Simulation summary

We ran GGA-PBEsol on Co3PtSi8 (cobalt platinum silicide) (No. 221) (remark: doubtful) and found that its energy relative to the composition-weighted average of CoSi2 and PtSi2 in their Fm-3m forms is 6.122 meV atom⁻¹.